When La7Sc [Fm-3m] is calculated with DFT-r2SCAN, the net spin moment is 0.00 μ_B/atom. When Y2GaAl [P21/m] is calculated with DFT-r2SCAN, the net spin moment is 0.13 μ_B/atom. We ran r²SCAN+rVV10 on Tl2MnGeSe4 [I-42m] and found that its net spin moment is 0.00 μ_B/atom. When NaAu2O4 [I4_1/a] is calculated with DFT-r2SCAN, the net spin moment is 0.14 μ_B/atom. We ran DFT-HSE06 on CrPdP [P-62m] (parallel spins) and found that its net spin moment is 1.06 μ_B/atom. We ran DFT-r2SCAN on SrCuF4 [I41/a] and found that its net spin moment is 0.17 μ_B/atom. When Sm3Mg2In [P-3m1] is calculated with DFT-r2SCAN (remark: 4f moments left out), the net spin moment is 0.00 μ_B/atom. When Eu7Er8TaTe16 [R-3m] is calculated with r²SCAN+rVV10 (remark: 4f moments left out), the net spin moment is 0.27 μ_B/atom. When Ti4N5 [I4/m] is calculated with DFT-r2SCAN, the net spin moment is 0.00 μ_B/atom. We ran DFT-r2SCAN on Ba2CuO2Cl [R-3m] and found that its net spin moment is 0.00 μ_B/atom. We ran DFT-r2SCAN on VFeZn [I4mm] and found that its net spin moment is 0.14 μ_B/atom. When Bi(N3)3 [P-1] is calculated with r²SCANh, the net spin moment is 0.00 μ_B/atom. When Na3Cd2PdO6 [C2/m] is calculated with DFT-r2SCAN, the net spin moment is 0.08 μ_B/atom. We ran DFT-r2SCAN on Na2YTiS4 [P2/m] and found that its net spin moment is 0.12 μ_B/atom. We ran r²SCANh on MgSnAsP [I2_12_12_1] and found that its net spin moment is 0.00 μ_B/atom. When Y3O4 [P2_1/c] is calculated with DFT-r2SCAN, the net spin moment is 0.00 μ_B/atom. We ran r²SCANh on Ge5Si [Pbam] and found that its net spin moment is 0.00 μ_B/atom. We ran r²SCAN+rVV10 on BiRh3S6 [P6_3/m] and found that its net spin moment is 0.00 μ_B/atom. We ran WC on pyrochlore Lu2V2O7 [Fd-3m] (magnetic ordering: ferromagnetic) and found that its net spin moment is 0.18 μ_B/atom. Experimentally, Lu2V2O7 (pyrochlore, Fd-3m) has a saturation moment per atom of 0.169 μB (4.2 K). We ran DFT-r2SCAN on Ca2Ir3O8 [C2/m] and found that its net spin moment is 0.00 μ_B/atom. When Ba8In2Sn [Immm] is calculated with DFT-r2SCAN, the net spin moment is 0.14 μ_B/atom. We ran DFT-r2SCAN on KMgBr3 [R-3] and found that its net spin moment is 0.00 μ_B/atom. We ran DFT-r2SCAN on Cr2Ni9Pd [P4/mmm] and found that its net spin moment is 0.37 μ_B/atom. We ran DFT-r2SCAN on FePd5As [P4/mmm] and found that its net spin moment is 0.00 μ_B/atom. We ran DFT-r2SCAN on Pd3As [I-4] and found that its net spin moment is 0.00 μ_B/atom. We ran DFT-r2SCAN on InNb3S6 [P-62m] and found that its net spin moment is 0.00 μ_B/atom. When Pd3Zn2 [Cmmm] is calculated with DFT-r2SCAN, the net spin moment is 0.00 μ_B/atom. We ran DFT-HSE06 on Mg4MnSe4Te [I-4] and found that its net spin moment is 0.50 μ_B/atom. We ran DFT-r2SCAN on Hf4CoN2 [Cmcm] (remark: the magnetic order is undecided) and found that its net spin moment is 0.00 μ_B/atom. We ran DFT-r2SCAN on Ca4RuN4 [P-1] and found that its net spin moment is 0.00 μ_B/atom. When Mn2WO5 [C2/c] is calculated with r²SCAN+U, the net spin moment is 0.00 μ_B/atom. We ran r²SCAN+rVV10 on UHBr2 [R3m] and found that its net spin moment is 0.00 μ_B/atom.